Computed values

crystal & symmetry & theory & photon energy for an interband contribution of 1 to the imaginary permittivity (light polarized along the best-conducting direction or polarization-averaged) [eV] & lowest plasmon energy for the most conductive or the average polarisation [eV] \\
\hline
Ga$_{4}$ON$_{3}$ & P-43m & r2SCAN, for the best-conducting or the mean polarisation & 0.71 & 1.97 \\